{"compound": "Zn₂GeSiP₄", "space_group": "I4̄", "system": "interstitial hydrogen, in the growth that favours it most", "method": "r2SCAN with HSE06 band edges", "formation energy with Fermi level in mid gap [eV]": 1.73}
{"compound": "Ba4SeS3", "space_group": "Cmmm", "system": "Se on S's site, site 4e at 0.25 0.25 0, in the growth that favours it most", "method": "r2SCAN+rVV10 with HSE06 band edges", "formation energy with Fermi level in mid gap [eV]": 0.19}
{"compound": "kyawthuite (BiSbO₄)", "system": "vacant oxygen site, site 8f at 0.1 0.09 0.96, in the growth that favours it most", "method": "r2SCAN with HSE06 band edges", "remark": "further charges may be stable", "formation energy with Fermi level in mid gap [eV]": 0.75}
{"compound": "BaTi₂O₅", "space_group": "Pnma", "system": "iron-for-titanium substitution, site 4c at 0.27 0.25 0.9, in the growth that favours it most", "method": "r2SCAN with HSE06 band edges", "formation energy with Fermi level in mid gap [eV]": 0.92}
{"compound": "CsAg₅Te₃", "space_group": "P4₂/mnm", "system": "interstitial hydrogen, in the growth that favours it most", "method": "r2SCAN+rVV10 with HSE06 band edges", "formation energy with Fermi level in mid gap [eV]": 1.48}
{"compound": "Ba₃Lu₄O₉", "space_group": "R32", "system": "vacant oxygen site, site 9d at 0.55 0 0, in the growth that favours it most", "method": "r2SCAN with HSE06 band edges", "remark": "further charges may be stable; The perfect crystal gains by a distortion that a defect or a carrier set off in another calculation, so it is probably unstable at 0 K, and these numbers are for the undistorted form; From another starting structure this defect rearranged the whole cell, so a lower form exists, its energies are upper limits, and its levels may be wrong", "formation energy with Fermi level in mid gap [eV]": -0.99}
{"compound": "Ca2BiO2(AsO4)", "space_group": "Cmc21", "system": "Sn on Bi's site, in the growth that favours it most", "method": "r2SCAN with HSE06 band edges", "formation energy with Fermi level in mid gap [eV]": 1.54}
{"compound": "Cs₃Tb₂DyS₆", "space_group": "C2/m", "system": "terbium-on-cesium antisite defect, site 4g at 0 0.33 0, in the growth that favours it most", "method": "r2SCAN+rVV10 with HSE06 band edges", "remark": "further charges may be stable", "formation energy with Fermi level in mid gap [eV]": 0.75}
{"compound": "CuInZrSe₃", "space_group": "Cmcm", "system": "vacant selenium site, site 8f at 0 0.37 0.05, in the growth that favours it most", "method": "r2SCAN with HSE06 band edges", "remark": "further charges may be stable", "formation energy with Fermi level in mid gap [eV]": 1.59}
{"compound": "Be2Ge2As3P", "space_group": "C2", "system": "P vacancy, in the growth that favours it most", "method": "r2SCAN with HSE06 band edges", "remark": "further charges may be stable", "formation energy with Fermi level in mid gap [eV]": 1.99}
{"compound": "Pb2Ti3O8", "space_group": "C2/m", "system": "F on O's site, site 8j at 0.09 0.23 0.89, in the growth that favours it most", "method": "r2SCAN+rVV10 with HSE06 band edges", "remark": "further charges may be stable", "formation energy with Fermi level in mid gap [eV]": -0.22}
{"compound": "Dy3CuGeSe7", "space_group": "P63", "system": "Dy on Cu's site, in the growth that favours it most", "method": "r2SCAN with HSE06 band edges", "remark": "further charges may be stable", "formation energy with Fermi level in mid gap [eV]": 1.90}
{"compound": "BaGeTeO₆", "space_group": "P312", "system": "antimony-for-germanium substitution, in the growth that favours it most", "method": "r2SCAN with HSE06 band edges", "remark": "further charges may be stable", "formation energy with Fermi level in mid gap [eV]": -0.30}
{"compound": "Ba₃CdTa₂O₉", "space_group": "P3̄m1", "system": "holmium-for-cadmium substitution, in the growth that favours it most", "method": "r2SCAN with HSE06 band edges", "remark": "further charges may be stable", "formation energy with Fermi level in mid gap [eV]": -0.86}
{"compound": "TaOI₂", "space_group": "C2/m", "system": "vacant iodine site, site 4i at 0.13 0 0.07, in equilibrium with the phases into which the crystal would decompose", "method": "r2SCAN+rVV10 with HSE06 band edges", "remark": "further charges may be stable", "formation energy with Fermi level in mid gap [eV]": 1.20}
{"compound": "wurtzite-stannite Cu₂HgGeS₄", "space_group": "Pmn2₁", "system": "vacant mercury site, in the growth that favours it most", "method": "r2SCAN with HSE06 band edges", "remark": "further charges may be stable", "formation energy with Fermi level in mid gap [eV]": 1.13}
{"compound": "Pa₃Rh₃Sb₄", "space_group": "I4̄3d", "system": "germanium-for-antimony substitution, in the growth that favours it most", "method": "r2SCAN with HSE06 band edges", "formation energy with Fermi level in mid gap [eV]": 0.20}
{"compound": "IrSbS", "space_group": "Pbca", "system": "N on S's site, in the growth that favours it most", "method": "r2SCAN with HSE06 band edges", "formation energy with Fermi level in mid gap [eV]": 3.14}
{"compound": "K3Zn2F7", "space_group": "I4/mmm", "system": "Zn vacancy, in the growth that favours it most", "method": "r2SCAN with HSE06 band edges", "remark": "further charges may be stable", "formation energy with Fermi level in mid gap [eV]": -1.37}
{"compound": "Ruddlesden-Popper Sr2SnO4", "space_group": "I4/mmm", "system": "interstitial Sn, in the growth that favours it most", "method": "r2SCAN with HSE06 band edges", "remark": "further charges may be stable", "formation energy with Fermi level in mid gap [eV]": 3.33}
{"compound": "SrY₂O₄", "space_group": "Fd3̄m", "system": "strontium interstitial, in the growth that favours it most", "method": "r2SCAN with HSE06 band edges", "remark": "further charges may be stable", "formation energy with Fermi level in mid gap [eV]": -0.41}
{"compound": "BaHfSi₃O₉", "space_group": "P6̄c2", "system": "vacant oxygen site, site 6k at 0.42 0.28 0.25, in the growth that favours it most", "method": "r2SCAN with HSE06 band edges", "formation energy with Fermi level in mid gap [eV]": 1.21}
{"compound": "MgCdSe₂", "space_group": "P4̄m2", "system": "interstitial hydrogen, in the growth that favours it most", "method": "r2SCAN+rVV10 with HSE06 band edges", "formation energy with Fermi level in mid gap [eV]": 1.71}
{"compound": "BiCu₃S₃", "space_group": "P2₁2₁2₁", "system": "tin-for-bismuth substitution, in the growth that favours it most", "method": "r2SCAN with HSE06 band edges", "formation energy with Fermi level in mid gap [eV]": 0.63}